hexagonal close-packed Lu; r2SCANh; cell volume V (2 atoms) 59.56 Å³; volume per atom 29.78 Å³